Simulation summary

PET-MAD-S 1.6 (machine-learned potential) run on SrGe₂Bi (space group No. 123) finished: volume of the conventional unit cell = 102.1 Å³, number of formula units Z = 1
SevenNet-l3i5+D3(BJ) (machine-learned potential) run on Pb₂HfZr₅O₁₄ (space group No. 6) finished: volume of the conventional unit cell = 330.4 Å³, number of formula units Z = 1
rev-vdW-DF2 run on SnO (space group No. 29) finished: volume of the conventional unit cell = 156.0 Å³, number of formula units Z = 4
r²SCAN run on YGeSbO₅ (space group No. 61) finished: volume of the conventional unit cell (64 atoms) = 881.9 Å³
MS1 run on PrAgPb (space group No. 186) (remark: not the ground state) finished: volume of the conventional unit cell (Z = 2) = 162.0 Å³
PET-OMat-S (machine-learned potential) run on Ag₅Pb₂O₆ (space group No. 162) finished: volume of the conventional unit cell (Z = 1) = 205.9 Å³
r²SCAN run on Pd3Al (space group Pm-3m) finished: volume of the conventional unit cell (4 atoms) = 58.15 Å³
r²SCAN+D4 run on tetragonal NaBH₄ (space group No. 137) finished: volume of the conventional unit cell = 105.8 Å³, number of atoms in the cell = 12